{"formula": "NbFeP", "sg": "Pnma", "xc": "r2SCAN", "cell volume V (12 atoms) [Å³]": 150.8}
{"formula": "Cu4PbGeS4Se2", "sg": "Cm", "xc": "PBEsol", "cell volume V (Z = 2) [Å³]": 484.2}
{"formula": "RuCo3Si8", "sg": "C2/m", "xc": "revTPSS", "cell volume V [Å³]": 312.4, "number of formula units Z": 2}
{"formula": "L11 NiCu", "sg": "R-3m", "xc": "PBEsol", "cell volume V (hexagonal axes) [Å³]": 64.55, "number of atoms in the cell": 6}
{"formula": "NbCoAl", "sg": "Amm2", "xc": "PET-OMat-S (machine-learned potential)", "cell volume V [Å³]": 340.3, "number of formula units Z": 8, "volume per atom [Å³]": 14.18}
{"formula": "ZrAgZn2", "sg": "Fm-3m", "xc": "PET-OMat-S (machine-learned potential)", "cell volume V (Z = 4) [Å³]": 272.7}
{"formula": "SiH2Br2", "sg": "Aea2", "xc": "r2SCAN+D4", "cell volume V (20 atoms) [Å³]": 496.8, "volume per atom [Å³]": 24.84}
{"formula": "CaAg4Sb", "sg": "F-43m", "xc": "r2SCAN", "cell volume V [Å³]": 504.2, "number of formula units Z": 4}